Formula	Symmetry	System	Method	Remark	Result
InP (indium phosphide)	-	Cd incorporated on the In sublattice next to C incorporated on the P sublattice	HSE06	C_P–Cd_In can rearrange into a lower defect	binding energy of the complex (> 0 is attractive) for Fermi level in the middle of the gap -0.50 eV; binding energy of the complex (> 0 is attractive) for Fermi level at the conduction band minimum -0.50 eV; binding energy of the complex (> 0 is attractive) for neutral pair from neutral constituents 0.02 eV
monoclinic hafnium oxide	-	W incorporated on the Hf sublattice next to Sr incorporated on the Hf sublattice	HSE06	-	binding energy of the complex (> 0 is attractive) for Fermi level in the middle of the gap 1.21 eV
InGaZnO4 (IGZO)	P2/m	Zn monovacancy next to a Zn monovacancy, ordered alloy structure	HSE06	v_Zn–v_Zn(0) can rearrange into a lower defect; v_Zn–v_Zn can rearrange into a lower defect; the host may rearrange around v_Zn(+1); a lower state of v_Zn(+1) may be missing	binding energy of the complex (> 0 is attractive) for Fermi level at the valence band maximum -0.59 eV
HfZrO4	Pc	Sr on Hf's site next to a vacancy of O, an ordered alloy	HSE06	the host may rearrange around Sr_Hf–v_O(+2); the host may rearrange around Sr_Hf(+2)	binding energy of the complex (> 0 is attractive) for Fermi level at the host's own trapped hole's level 0.47 eV
beta-silicon nitride	-	interstitial O atom next to a Si monovacancy	PBE0	v_Si–O_i(-1) can rearrange into a lower defect; v_Si–O_i can rearrange into a lower defect; v_Si can rearrange into a lower defect	binding energy of the complex (> 0 is attractive) for V_Si^{-} + O_i^{0} → (V_Si-O_i)^{-} 2.36 eV
monoclinic zirconia	P21/c	Hf incorporated on the Zr sublattice next to Ge incorporated on the Zr sublattice	HSE06	-	binding energy of the complex (> 0 is attractive) for Ge_Zr^{+} + Hf_Zr^{0} → (Ge_Zr-Hf_Zr)^{+} 0.02 eV; binding energy of the complex (> 0 is attractive) for Ge_Zr^{0} + Hf_Zr^{0} → (Ge_Zr-Hf_Zr)^{0} 0.01 eV; binding energy of the complex (> 0 is attractive) for Ge_Zr^{2-} + Hf_Zr^{0} → (Ge_Zr-Hf_Zr)^{2-} 0.02 eV
quartz (silica)	P3221	Si monovacancy next to C incorporated on the Si sublattice	PBE0	C_Si–v_Si(-3) may not be converged; C_Si–v_Si can rearrange into a lower defect; v_Si(-3) may not be converged	binding energy of the complex (> 0 is attractive) for C_Si^{0} + V_Si^{3-} → (C_Si-V_Si)^{3-} 1.07 eV
c-indium oxide	-	Ti incorporated on the In sublattice next to C incorporated on the O sublattice	HSE06	the host may rearrange around C_O–Ti_In(+5); C_O–Ti_In(+5) may not be converged; the host may rearrange around C_O(+4)	binding energy of the complex (> 0 is attractive) for C_O^{4+} + Ti_In^{+} → (C_O-Ti_In)^{5+} -0.64 eV
CaF2 (calcium fluoride)	Fm-3m	F monovacancy next to a Ca monovacancy	HSE06	-	binding energy of the complex (> 0 is attractive) for V_Ca^{-} + V_F^{+} → (V_Ca-V_F)^{0} 1.00 eV; binding energy of the complex (> 0 is attractive) for V_Ca^{2-} + V_F^{+} → (V_Ca-V_F)^{-} 1.37 eV; binding energy of the complex (> 0 is attractive) for V_Ca^{2-} + V_F^{0} → (V_Ca-V_F)^{2-} 0.07 eV
AlN (aluminum nitride)	-	Al monovacancy next to Sc incorporated on the Al sublattice	HSE06	Sc_Al–v_Al can rearrange into a lower defect; v_Al can rearrange into a lower defect	binding energy of the complex (> 0 is attractive) for Sc_Al^{0} + V_Al^{+} → (Sc_Al-V_Al)^{+} -0.04 eV; binding energy of the complex (> 0 is attractive) for Sc_Al^{0} + V_Al^{0} → (Sc_Al-V_Al)^{0} 0.05 eV; binding energy of the complex (> 0 is attractive) for Sc_Al^{0} + V_Al^{-} → (Sc_Al-V_Al)^{-} 0.29 eV; binding energy of the complex (> 0 is attractive) for Sc_Al^{0} + V_Al^{2-} → (Sc_Al-V_Al)^{2-} 0.25 eV; binding energy of the complex (> 0 is attractive) for Sc_Al^{0} + V_Al^{3-} → (Sc_Al-V_Al)^{3-} 0.33 eV
zinc-blende Si0.5Ge0.5	-	Sb incorporated on the Si sublattice next to P incorporated on the Ge sublattice, ordered alloy structure	r2SCAN	P_Ge–Sb_Si(+2) can rearrange into a lower defect	binding energy of the complex (> 0 is attractive) for P_Ge^{+} + Sb_Si^{+} → (P_Ge-Sb_Si)^{2+} -0.51 eV
ZnO (zinc oxide)	-	Sn incorporated on the Zn sublattice next to Mg incorporated on the Zn sublattice	HSE06	-	binding energy of the complex (> 0 is attractive) for Mg_Zn^{0} + Sn_Zn^{2+} → (Mg_Zn-Sn_Zn)^{2+} -0.01 eV; binding energy of the complex (> 0 is attractive) for Mg_Zn^{0} + Sn_Zn^{+} → (Mg_Zn-Sn_Zn)^{+} -0.02 eV
diamond (carbon)	-	substitutional O atom next to a substitutional Al atom	r2SCAN	-	binding energy of the complex (> 0 is attractive) for Al_C^{0} + O_C^{+} → (Al_C-O_C)^{+} 4.38 eV; binding energy of the complex (> 0 is attractive) for Al_C^{-} + O_C^{+} → (Al_C-O_C)^{0} 4.42 eV; binding energy of the complex (> 0 is attractive) for Al_C^{-} + O_C^{0} → (Al_C-O_C)^{-} 3.40 eV; binding energy of the complex (> 0 is attractive) for Al_C^{-} + O_C^{-} → (Al_C-O_C)^{2-} 3.03 eV
h-BN	P63/mmc	Al on B's site next to a vacancy of N	PBE0	Al_B–v_N(-1) has rearranged away from the named sites	binding energy of the complex (> 0 is attractive) for Al_B^{0} + V_N^{-} → (Al_B-V_N)^{-} 3.42 eV
diamond cubic Si	Fd-3m	Au on Si's site next to interstitial F	HSE06	-	binding energy of the complex (> 0 is attractive) for Au_Si^{+} + F_i^{+} → (Au_Si-F_i)^{2+} 0.53 eV; binding energy of the complex (> 0 is attractive) for Au_Si^{0} + F_i^{+} → (Au_Si-F_i)^{+} 0.57 eV; binding energy of the complex (> 0 is attractive) for Au_Si^{-} + F_i^{+} → (Au_Si-F_i)^{0} 0.85 eV; binding energy of the complex (> 0 is attractive) for Au_Si^{0} + F_i^{-} → (Au_Si-F_i)^{-} 0.88 eV
4H-silicon carbide	P63mc	interstitial F atom next to an interstitial F atom	HSE06	-	binding energy of the complex (> 0 is attractive) for Fermi level in the middle of the gap 0.44 eV; binding energy of the complex (> 0 is attractive) for Fermi level at the conduction band minimum -0.43 eV; binding energy of the complex (> 0 is attractive) for neutral pair from neutral constituents 3.58 eV